We ran GGA-PBEsol on trigonal InGaP2 (space group P3m1) and found that its cell volume V is 90.73 Å³ and its number of formula units Z is 1.

We ran r²SCAN+U on triclinic Ni7(PO4)6 (space group P-1) and found that its cell volume (Z = 1) is 393.7 Å³ and its volume per atom is 10.64 Å³.

When PbSi2CGe2 (space group Cm) is calculated with GGA-PBEsol (remark: doubtful: it relaxed to a cell whose proportions differ from the given one's by over 8%), the cell volume (12 atoms) is 243.0 Å³ and the volume per atom is 20.25 Å³.

When cubic inverse perovskite Ca3GeO is calculated with GGA-PBE, the unit cell volume is 106.6 Å³, the number of atoms in the cell is 5 and the volume per atom is 21.33 Å³.

We ran GGA-PBEsol on B-Gd2O3 and found that its volume of the unit cell is 424.0 Å³ and its number of atoms in the cell is 30.

We ran r²SCAN on monoclinic Y4SnSbS2 (space group P2/m) and found that its unit cell volume is 204.8 Å³, its number of formula units Z is 1 and its volume per atom is 25.60 Å³.

We ran HSE on γ-La and found that its unit cell volume is 78.89 Å³, its number of atoms in the cell is 2 and its volume per atom is 39.44 Å³.

We ran GGA-PBEsol on orthorhombic BaSrAgCuO4 (space group Pmmm) and found that its volume of the conventional unit cell (8 atoms) is 116.9 Å³.

When tetragonal Sc4Ir11B5 (space group P4/m) is calculated with GGA-PBE, the unit-cell volume is 272.2 Å³, the number of formula units Z is 1 and the volume per atom is 13.61 Å³.

We ran r²SCAN on SrNbNO2 (space group Ima2) and found that its unit-cell volume (20 atoms) is 269.1 Å³ and its volume per atom is 13.46 Å³.

When monoclinic Sr5Ca2 (space group C2/m) is calculated with GGA-PBEsol, the unit-cell volume (Z = 2) is 678.8 Å³ and the volume per atom is 48.48 Å³.

When rhombohedral Hf3Zr2C5 (space group R-3m) is calculated with GGA-PBE, the cell volume (hexagonal axes) is 377.6 Å³ and the number of atoms in the cell is 30.

When Ca2ScO3Cl (space group P4/nmm) is calculated with r²SCAN, the unit cell volume (14 atoms) is 215.0 Å³ and the volume per atom is 15.36 Å³.

When cubic Cr4PdGaS8 (space group F-43m) is calculated with GGA-PBEsol, the volume of the conventional unit cell is 957.1 Å³ and the number of atoms in the cell is 56.

When orthorhombic NaPdF3 (space group Pnma) is calculated with HSE, the unit cell volume (20 atoms) is 268.2 Å³.

We ran r²SCAN on Ag2HfF6 (space group P42/mnm) and found that its cell volume V (Z = 2) is 300.2 Å³.

We ran r²SCAN on rhombohedral Na3AuS2 (space group R-3c) and found that its unit cell volume (hexagonal axes) is 833.0 Å³, its number of formula units Z is 6 and its volume per atom is 23.14 Å³.

When hexagonal InGaO3 (space group P63/mmc) is calculated with DFT-LDA, the unit cell volume is 114.1 Å³ and the number of formula units Z is 2.

We ran MACE-MPA-0 (machine-learned potential) on rhombohedral Sn4S7O (space group R3m) and found that its unit-cell volume (hexagonal axes, 36 atoms) is 826.4 Å³.

When orthorhombic LuNiSi3 (space group Cmmm) is calculated with r²SCAN, the volume of the conventional unit cell (Z = 4) is 313.0 Å³.

When tetragonal HfO2 is calculated with r²SCAN, the unit-cell volume is 65.54 Å³ and the number of atoms in the cell is 6.

When orthorhombic LaZn4 (space group Cmcm) is calculated with GGA-PBE, the unit-cell volume is 397.2 Å³ and the number of atoms in the cell is 20.

We ran r²SCAN on cubic DyGa3 (space group Pm-3m) and found that its conventional cell volume is 75.76 Å³ and its number of formula units Z is 1.

We ran MACE-MPA-0 (machine-learned potential) on tetragonal Sr2TiHfO6 (space group P4/mmm) and found that its conventional cell volume is 132.1 Å³ and its number of formula units Z is 1.

We ran r²SCAN on monoclinic SrTiTeO5 (space group Pc) and found that its cell volume is 1070 Å³ and its number of formula units Z is 10.

We ran GGA-PBEsol on tetragonal CaPtGeSi2 (space group I4mm) and found that its cell volume V (Z = 2) is 181.2 Å³.

When orthorhombic BaPbBi4Nb4O18 (space group Amm2) is calculated with r²SCAN, the volume of the conventional unit cell (Z = 2) is 779.0 Å³.

We ran r²SCAN on tetragonal Ba2TiSnO6 (space group P4/mmm) and found that its volume of the unit cell (10 atoms) is 134.7 Å³.

When tetragonal Ti2NbO4 (space group I4/mmm) is calculated with GGA-PBEsol, the unit cell volume (14 atoms) is 141.7 Å³.

When tetragonal NaMgAs (space group P4/nmm) is calculated with PET-OMAD-S (machine-learned potential), the unit cell volume is 136.7 Å³ and the number of atoms in the cell is 6.

When trigonal Zn8S5Se3 (space group P3m1) is calculated with GGA-PBEsol, the unit-cell volume is 325.8 Å³ and the number of formula units Z is 1.

We ran r²SCAN on orthorhombic Sc2HfZrTi4Sb4 (space group Amm2) and found that its unit-cell volume is 494.1 Å³ and its number of formula units Z is 2.